Simulation summary

## BiMgFe2O6 [R3, No. 146]
r2SCAN+U results
mean Bader charge (Bi): 2.17 e
mean Bader charge (Mg): 1.76 e
mean Bader charge (Fe): 1.90 e
mean Bader charge (O): -1.29 e

## Ba4InBi8 [Pmm2]
r2SCAN+rVV10 results
mean Bader charge (Ba): 1.23 e
mean Bader charge (In): -0.05 e
mean Bader charge (Bi): -0.61 e

## Sr3Pd2 [R-3, No. 148]
DFT (r2SCAN) results
mean Bader charge (Sr): 1.18 e
mean Bader charge (Pd): -1.74 e

## TiVRuSn [F-43m]
DFT (r2SCAN) results
mean Bader charge (Ti): 1.24 e
mean Bader charge (V): 0.58 e
mean Bader charge (Ru): -1.52 e
mean Bader charge (Sn): -0.29 e

## Be2CoF6 [C2/c, No. 15]
r2SCAN+U results
mean Bader charge (Be): 1.79 e
mean Bader charge (Co): 1.58 e
mean Bader charge (F): -0.86 e

## CuInZrS3 [P2_1/m, No. 11]
DFT (r2SCAN) results
mean Bader charge (Cu): 0.45 e
mean Bader charge (In): 0.74 e
mean Bader charge (Zr): 2.14 e
mean Bader charge (S): -1.11 e

## K2NaGaAs2 [Ibam, No. 72]
r2SCAN+rVV10 results
mean Bader charge (K): 0.75 e
mean Bader charge (Na): 0.79 e
mean Bader charge (Ga): 0.60 e
mean Bader charge (As): -1.45 e

## PtSi64 [R-3m, No. 166]
DFT (r2SCAN) results
mean Bader charge (Pt): -1.42 e
mean Bader charge (Si): 0.02 e